Calculated properties

At the Slack's formula on r²SCAN's elastic constants level, BiAsO₄ [I4₁/amd] shows a lattice thermal conductivity at 300 K by Slack's formula of 1.4 W/(m K).

According to Slack's formula on r²SCAN+U's elastic constants, VBa₂O₄ [P2₁/c] has a lattice thermal conductivity at 300 K by Slack's formula of 1.7 W/(m K).